DFT results

Formula, Symmetry, Case, measured, Functional, net magnetization [μB/atom]
intermetallic Ni3Rh, Pm-3m, -, -, r²SCAN+SOC, 0.85
Ba3SrAs2N, Immm, -, -, r²SCAN+rVV10, 0.00
Ni(VO)2(PO4)2, P2_1/c, -, -, r²SCAN+U, 0.00
Nb3P4, P63/mmc, -, -, r²SCAN+rVV10, 0.00
intermetallic VAuGa2, P4/mmm, -, -, r²SCAN, 0.00
Pt3Ni2Au, P4/mmm, at 10 GPa, -, HSE, 0.52
Pu(OH)2Cl, P2_1/m, -, -, r²SCAN, 0.00
MnBr2, P63mc, -, -, HSE, 1.67
intermetallic MnFe2Pb3, Cmmm, -, -, GGA-PBEsol, 1.10
intermetallic V5NiRu6, Immm, -, -, r²SCAN, 0.06
NiPdF6 (nickel palladium fluoride), Fm-3m, -, "NiPdF6 (LiSbF6 type, R-3): saturation moment per atom = 0.177 μB (4.2 K, magnetization vs 1/H)", r²SCAN+U, 0.00
Fe2Sb3 (iron antimonide), R-3c, -0.75% biaxial strain parallel to (0001), -, HSE, 1.05
Ca2EuIrO6 (calcium europium iridium oxide), R-3, -, -, r²SCAN, 0.40
LiY2RuO6 (lithium yttrium ruthenium oxide), P2_1/c, -, -, GGA-PBEsol, 0.30
intermetallic CoNiPd4, C2/m, -, -, r²SCAN, 0.00
intermetallic Ta2Cr, Cmcm, -, -, r²SCAN, 0.00